Calculated properties

r2SCAN meta-GGA run on tetragonal Mg4In4Ga (I4/mmm, tetragonal) finished: 11 component of the elastic stiffness tensor in Voigt notation = 65.6 GPa, 12 component of the elastic stiffness tensor in Voigt notation = 41.3 GPa, 13 component of the elastic stiffness tensor in Voigt notation = 33.0 GPa, 33 component of the elastic stiffness tensor in Voigt notation = 75.4 GPa, 44 component of the elastic stiffness tensor in Voigt notation = 12.5 GPa, 66 component of the elastic stiffness tensor in Voigt notation = 12.6 GPa
r2SCAN+U run on orthorhombic V3O2F5 (Immm, orthorhombic), at 300 K finished: frequency below which phonons contribute 50% of κL in 100 nm grains = 70 cm^-1, frequency below which phonons contribute 90% of κL in 100 nm grains = 250 cm^-1